Calculated properties

crystal; symmetry; system; functional; result
alpha-quartz SiO2; P3221; O vacancy; HSE06; "charge-state transition level (+2/0) referenced to the VBM 2.45 eV; charge-state transition level (+2/0) under the CBM 5.33 eV; charge-state transition level (0/-1) referenced to the VBM 7.75 eV; charge-state transition level (0/-1) under the CBM 0.04 eV"
monoclinic Cu2SiS3; Cc; Al on Si's site; r²SCAN with HSE06 band edges; "charge-state transition level (0/-1) referenced to the VBM 0.18 eV; charge-state transition level (0/-1) under the CBM 2.27 eV"